{"formula": "Cu2GaSe2S", "sg": "Cc", "case": "(010) surface, ending in Cu over GaSeS", "xc": "r2SCAN", "surface energy [J/m²]": 0.54}
{"formula": "Ag3ZnIn3(0001)", "sg": "P63/mmc", "case": "4.5 Å film", "xc": "HSE06", "remark": "doubtful: it includes the strain energy of another functional's geometry", "surface energy [J/m²]": 0.67}